DFT results

CaGe2VO7 in C2; r²SCAN+U and HSE06; largest shear thickness coupling k2 28.7 %; largest clamped film e31f 2.48 C/m²; largest harvesting figure 26.8 GPa
InHfPd2 in P4/mmm; r²SCAN; unscreened plasma energy of free electrons 4.17 eV; least unscreened plasma energy over polarisations 2.93 eV; lowest plasmon 12.22 eV; plasmonic quality −ε1/ε2 at 633 nm 0.23; sunlight absorbed by an opaque piece 45 %; daylight through a 10 nm film 34 %
Cd3Hg5O8 in P1, at 4 GPa; GAM; theoretical band gap 0.7 eV
Sn2MnSc6 in P-62m; r²SCAN; mean Bader charge (Sc) 1.29 e; mean Bader charge (Mn) -3.11 e; mean Bader charge (Sn) -2.33 e
Ba2GaSn3 in Cm; r²SCAN; field gradient Vzz (Ga) 1.57 ×10²¹ V/m²; field gradient's asymmetry (Ga) 0.36; quadrupole coupling size (Ga) 6.48 MHz; highest NQR line (Ga) 3.31 MHz
C6H5Cl2NO in P21/c; r²SCAN+rVV10 shifted to the HSE06 gap; onset of direct absorption at 1 per μm 3.14 eV; theoretical onset above band gap 0.07 eV; onset of direct absorption at 10 per μm 3.74 eV; direct absorption at 589 nm 0.00 per μm; efficiency of an ideal solar cell 0.5 μm thick by direct absorption 2.9 %
TaAlBa2O6 in Fm-3m, +1.5% axial strain along [001] at fixed cross-section; PET-OMAD-S+D3(BJ) (machine-learned potential); energy relative to the unstrained cell 2.290 meV/atom; uniaxial stress, positive in tension 3.844 GPa
AuSrBaAs (111) surface in F-43m, outermost layer half a layer of Au, subsurface Sr, from the bulk band edges; r²SCAN+rVV10; surface ionization energy 3.4 eV